At the r2SCAN+rVV10 level, Lu4SiS3 (I4/mmm) shows a unit cell volume (Z = 2) of 321.4 Å³ and a volume per atom of 20.09 Å³.